compound & space group & functional & isochoric heat capacity (50 K) [J/(mol K)] & isochoric heat capacity (100 K) [J/(mol K)] & isochoric heat capacity (200 K) [J/(mol K)] & isochoric heat capacity (298 K) [J/(mol K)] & isochoric heat capacity (600 K) [J/(mol K)] & isochoric heat capacity (1000 K) [J/(mol K)] & experiment \\
\hline
BiZn2SbO6 & R3 & r2SCAN meta-GGA & 46 & 96 & 163 & 199 & 234 & 244 & - \\
Na2Ba2UO2S4 & P-1 & r2SCAN meta-GGA & 82 & 164 & 228 & 249 & 267 & 272 & - \\
AgVO3 (silver metavanadate) & P21/m & r2SCAN meta-GGA & 27.0 & 51.5 & 80.5 & 96.0 & 115.0 & 121.0 & - \\
RbZn(HSeO3)2Br & P2/c & r2SCAN meta-GGA & 77 & 135 & 195 & 231 & 280 & 300 & - \\
C2H10As2N2O4 & C2/c & r2SCAN+rVV10 & 50 & 96 & 158 & 204 & 308 & 386 & - \\
Cu3O4Sr & Cmmm & r2SCAN meta-GGA & 32.8 & 81.6 & 137.6 & 164.8 & 188.8 & 196.0 & - \\
Al4Ba3Pt4 & Cmcm & r2SCAN meta-GGA & 125 & 190 & 243 & 258 & 271 & 273 & - \\
Bi2S3 & R-3c & r2SCAN+rVV10 & 51.5 & 88.0 & 112.5 & 119.0 & 123.0 & 124.0 & Bi2S3 (Pnma): heat capacity = 122.2 J/(mol K) (298 K) \\
MgMnO3 ilmenite & - & r2SCAN+U & 4.0 & 21.5 & 62.5 & 87.5 & 113.0 & 120.5 & - \\
AlO4Ru & P21/c & r2SCAN meta-GGA & 5.4 & 27.0 & 73.8 & 103.2 & 135.0 & 144.0 & - \\
hexagonal barium aluminate (BaAl2O4) & P63 & r2SCAN meta-GGA & 26.6 & 55.3 & 97.3 & 123.2 & 156.8 & 167.3 & - \\
FeMg30O32Zn & P4/mmm & r2SCAN+U & 32 & 275 & 870 & 1184 & 1472 & 1549 & - \\
CaFeGaO4 & Cmcm & r2SCAN+U & 18.9 & 53.9 & 105.7 & 133.7 & 162.4 & 170.1 & - \\
Sr2NbVO6 & I4/m & r2SCAN+U & 34 & 89 & 162 & 198 & 234 & 243 & - \\
NiMnP2O7 & C2 & r2SCAN+U & 26 & 74 & 141 & 180 & 238 & 260 & - \\
ordered AuTe0.5S0.5 & Cm & r2SCAN+rVV10 & 22.4 & 34.8 & 44.4 & 47.2 & 49.2 & 49.6 & - \\
AgGaGeSe4 & I-4 & r2SCAN+rVV10 & 66.5 & 118.3 & 155.4 & 165.2 & 172.2 & 173.6 & - \\
Au2BaO4 & I41/a & r2SCAN meta-GGA & 37.1 & 72.1 & 114.8 & 139.3 & 163.8 & 170.8 & - \\
B2Ca2O6Zn & C2/m & r2SCAN meta-GGA & 28 & 85 & 152 & 187 & 238 & 258 & - \\
Na3Ca3GaP4 & P63mc & r2SCAN meta-GGA & 65 & 160 & 233 & 254 & 270 & 273 & - \\
Co(VO)2(PO4)2·4H2O & P-1 & r2SCAN+U & 51 & 146 & 286 & 375 & 510 & 578 & - \\
SbSc2Te & P63/mmc & r2SCAN+rVV10 & 32.4 & 67.6 & 89.6 & 94.8 & 98.4 & 99.2 & - \\
InN4TaZn2 & Pmn21 & r2SCAN meta-GGA & 31.2 & 72.8 & 122.4 & 152.0 & 184.0 & 193.6 & - \\
F5SbSn & Pbcm & r2SCAN+rVV10 & 49.0 & 95.2 & 139.3 & 156.1 & 169.4 & 172.9 & - \\